Calculated properties

Within SevenNet-0 (machine-learned potential), Hf2Ir6Pt3Zr (C2/m, #12) is found to have a Voigt–Reuss–Hill shear modulus of 54.65 GPa, a polycrystalline Young's modulus (Hill) of 153.2 GPa, a highest zone-center phonon frequency of the computed cell of 166.3 cm⁻¹, an excess enthalpy over a mechanical mixture of P4/mmm ZrIr2Pt and P4/mmm HfIr2Pt of -2.050 meV/atom, a Poisson's ratio (Voigt–Reuss–Hill average) of 0.401 and an aggregate compressional wave velocity VP of 4.177 km/s.
Pb2S2SnTe (P-3m1, #164) was studied in PET-OMAD-S (machine-learned potential), where its Voigt–Reuss–Hill shear modulus equals 26.20 GPa, its polycrystalline Young's modulus (Hill) equals 67.17 GPa, its c11 equals 85.09 GPa, its c12 equals 28.78 GPa, its c13 equals 41.23 GPa and its c33 equals 69.36 GPa.
Within PET-OMat-S (machine-learned potential), AlHfNiRu (F-43m, #216) is found to have a Voigt–Reuss–Hill shear modulus of 45.32 GPa, a polycrystalline Young's modulus (Hill) of 125.1 GPa, a c11 of 199.8 GPa, a c12 of 161.6 GPa, a c44 of 79.71 GPa and a Poisson's ratio (Voigt–Reuss–Hill average) of 0.380.
AsBiRb2Sn2 (P3m1, #156) was studied in GGA-PBEsol, where its Voigt–Reuss–Hill shear modulus equals 13.12 GPa, its polycrystalline Young's modulus (Hill) equals 33.21 GPa, its c11 equals 42.57 GPa, its c12 equals 17.68 GPa, its c13 equals 14.60 GPa and its c33 equals 35.15 GPa.
Within GGA-PBEsol, Co4P4SeTe3 (Pc, #7) is found to have a Voigt–Reuss–Hill shear modulus of 99.15 GPa, a polycrystalline Young's modulus (Hill) of 240.1 GPa, a highest zone-center phonon frequency of the computed cell of 432.8 cm⁻¹, an excess enthalpy over a mechanical mixture of Pbca CoPSe and Pbca CoPTe of 18.31 meV/atom, a Poisson's ratio (Voigt–Reuss–Hill average) of 0.211 and an aggregate compressional wave velocity VP of 6.141 km/s.
Within revPBE0+SOC, Al2AsGa2PSb2 (C2, #5) is found to have a Voigt–Reuss–Hill shear modulus of 40.66 GPa, a polycrystalline Young's modulus (Hill) of 100.9 GPa, a highest zone-center phonon frequency of the computed cell of 403.0 cm⁻¹, an excess enthalpy over a mechanical mixture of Fmm2 Ga2Al2PAs3 and Fmm2 Ga2Al2PSb3 of 6.618 meV/atom, a Poisson's ratio (Voigt–Reuss–Hill average) of 0.241 and a hardness (Vickers, empirical estimate) of 6.139 GPa.
Within GGA-PBEsol, Ca2As3PN8 (P1) is found to have a Voigt–Reuss–Hill shear modulus of 39.97 GPa, a polycrystalline Young's modulus (Hill) of 101.3 GPa, a highest zone-center phonon frequency of the computed cell of 1014 cm⁻¹, an excess enthalpy over a mechanical mixture of Cc CaP2N4 and Cc CaAs2N4 of 12.01 meV/atom, a Poisson's ratio (Voigt–Reuss–Hill average) of 0.267 and an aggregate compressional wave velocity VP of 5.591 km/s.
AlCoNO (Pmc21, #26) was studied in MACE-MPA-0 (machine-learned potential) (remark: not the ground state), where its Voigt–Reuss–Hill shear modulus equals 42.82 GPa, its polycrystalline Young's modulus (Hill) equals 115.0 GPa, its Poisson's ratio (Voigt–Reuss–Hill average) equals 0.343, its aggregate compressional wave velocity VP equals 6.531 km/s, its shear sound speed (polycrystalline) equals 3.191 km/s and its Debye temperature derived from elastic moduli equals 473.6 K.
Within MACE-MPA-0 (machine-learned potential), ZrTiNi2Ge4 (P4mm) is found to have a Voigt–Reuss–Hill shear modulus of 66.96 GPa, a polycrystalline Young's modulus (Hill) of 168.9 GPa, a c11 of 202.2 GPa, a c12 of 89.42 GPa, a c13 of 90.93 GPa and a c33 of 136.0 GPa.
half-Heusler AsHfRh (F-43m, #216) was studied in PET-MAD-S 1.6 (machine-learned potential), where its Voigt–Reuss–Hill shear modulus equals 55.16 GPa, its polycrystalline Young's modulus (Hill) equals 147.3 GPa, its c11 equals 200.7 GPa, its c12 equals 123.3 GPa, its c44 equals 69.98 GPa and its Poisson's ratio (Voigt–Reuss–Hill average) equals 0.335.
Within PET-MAD-S 1.6 (machine-learned potential), PbSe6Sn2Ta3 (P-62m, #189) is found to have a Voigt–Reuss–Hill shear modulus of 21.79 GPa, a polycrystalline Young's modulus (Hill) of 57.80 GPa, a highest zone-center phonon frequency of the computed cell of 255.7 cm⁻¹, an excess enthalpy over a mechanical mixture of P-6m2 TaSnSe2 and P-6m2 TaPbSe2 of -1.393 meV/atom and a Poisson's ratio (Voigt–Reuss–Hill average) of 0.327.
Within SevenNet-0 (machine-learned potential), Ga2Ni2Sr (I4/mmm, #139) is found to have a Voigt–Reuss–Hill shear modulus of 11.75 GPa, a polycrystalline Young's modulus (Hill) of 32.82 GPa, a c11 of 86.17 GPa, a c12 of 31.56 GPa, a c13 of 43.59 GPa and a c33 of 68.24 GPa.
MoSiZr (I4/mmm, #139) was studied in PET-OMat-S (machine-learned potential), where its Voigt–Reuss–Hill shear modulus equals 70.33 GPa, its polycrystalline Young's modulus (Hill) equals 185.7 GPa, its c11 equals 227.1 GPa, its c12 equals 189.0 GPa, its c13 equals 97.58 GPa and its c33 equals 324.1 GPa.
GaGe2InO7 (Imma, #74) was studied in GGA-PBEsol, where its Voigt–Reuss–Hill shear modulus equals 67.40 GPa, its polycrystalline Young's modulus (Hill) equals 183.2 GPa, its highest zone-center phonon frequency of the computed cell equals 847.1 cm⁻¹, its Poisson's ratio (Voigt–Reuss–Hill average) equals 0.359, its aggregate compressional wave velocity VP equals 6.806 km/s and its shear sound speed (polycrystalline) equals 3.195 km/s.
AgHfTi (P4/nmm, #129) was studied in MACE-MPA-0 (machine-learned potential), where its Voigt–Reuss–Hill shear modulus equals 36.32 GPa, its polycrystalline Young's modulus (Hill) equals 98.02 GPa, its c11 equals 124.0 GPa, its c12 equals 94.16 GPa, its c13 equals 95.73 GPa and its c33 equals 170.4 GPa.
Within r²SCAN, Li4N2Ni (Immm, #71) (remark: not the ground state) is found to have a Voigt–Reuss–Hill shear modulus of 27.15 GPa, a polycrystalline Young's modulus (Hill) of 69.55 GPa, a Poisson's ratio (Voigt–Reuss–Hill average) of 0.281, an aggregate compressional wave velocity VP of 6.355 km/s, a shear sound speed (polycrystalline) of 3.507 km/s and a Debye temperature derived from elastic moduli of 504.0 K.